Calculated properties

PtCa3O4 in I4/mmm, No. 139 by MACE-MPA-0 (machine-learned potential) => cell volume V 229.9 Å³, number of formula units Z 2
ordered W0.5Mo0.5F3 in P2/c, No. 13 by DFT-r2SCAN => unit cell volume 226.7 Å³, number of atoms in the cell 16, volume per atom 14.17 Å³
SnNi16Y6Ge6 in Fm-3m, No. 225 by DFT-r2SCAN => unit cell volume 1711 Å³, number of atoms in the cell 116
Er2CdS4 in Fd-3m by DFT-PBEsol => volume of the conventional unit cell (Z = 8) 1350 Å³
In3AsSb2 in P3m1, No. 156 by PET-OMAD-S (machine-learned potential) => cell volume V (Z = 1) 194.6 Å³
AlPtMn in P63/mmc, No. 194 by LAK => unit-cell volume 91.91 Å³, number of formula units Z 2
HfTiIn4Al6 in I-42m by r2SCAN+D3(BJ)-ATM => cell volume V (24 atoms) 467.3 Å³
PdCuAsO in P4/nmm by DFT-PBEsol => unit cell volume (8 atoms) 130.1 Å³
MoReP2I2 in Pmc21, No. 26 by r2SCAN+D3(BJ) => volume of the conventional unit cell (Z = 2) 268.7 Å³
Ta3CN2 in Amm2, No. 38 by DFT-PBEsol => unit cell volume (Z = 4) 275.7 Å³
ordered MgBr0.5I1.5 in Pm, No. 6 by rVV10 => unit cell volume (6 atoms) 198.2 Å³
Au2AgAl in R-3m by r2SCAN+D3(BJ) => volume of the unit cell (hexagonal axes) 201.1 Å³, number of atoms in the cell 12
Ta2Ir5Si in P-62m by DFT-r2SCAN => volume of the unit cell 717.1 Å³, number of formula units Z 6, volume per atom 14.94 Å³
ordered Hf0.5Zr0.5O2 in I41/a, No. 88 by CHGNet 0.3.0+D3(BJ) (machine-learned potential) => volume of the conventional unit cell 271.2 Å³, number of atoms in the cell 24
AlSrSiO4F in C2/c, No. 15 by r2SCAN+D3(BJ)-ATM => cell volume (32 atoms) 363.2 Å³
TaVWRu in P4mm by mBEEF => cell volume 59.18 Å³, number of formula units Z 1